## Li2CdGeTe4 in I-4
r²SCAN+rVV10 results
unit cell volume (16 atoms): 497.0 Å³

## Hg2C in Fm-3m, #225
DFT (r2SCAN) results
volume of the unit cell (12 atoms): 216.2 Å³

## IrTiLiSi in F-43m, #216
DFT (r2SCAN) results
volume of the conventional unit cell: 211.2 Å³
number of atoms in the cell: 16

## hafnium pentatelluride in Cmcm, #63
r²SCAN+D3(BJ) results
unit cell volume (Z = 4): 803.2 Å³

## Mn19Co4S14 in P-4m2, #115
DFT (r2SCAN) results
unit cell volume: 700.0 Å³
number of atoms in the cell: 37

## Rh5FeTi4 in P4/mmm, #123
DFT (r2SCAN) results
cell volume V (Z = 1): 144.5 Å³

## TlPS3 in Immm, #71
DFT (LDA) results
remark: doubtful: it relaxed to a cell whose proportions differ from the given one's by over 8%
volume of the unit cell (Z = 4): 438.3 Å³

## IrRhLaSb2 in P4/nmm, #129
DFT (r2SCAN) results
unit-cell volume: 219.3 Å³
number of formula units Z: 2